[r²SCAN] LaRhAl5 (P4/mmm): reflectance (450 nm) = 54 %, reflectance (550 nm) = 50 %, reflectance (633 nm) = 55 %, reflectance (650 nm) = 55 %
[r²SCAN] LiMnSnS4 (Imma): net moment = 0.00 μB/atom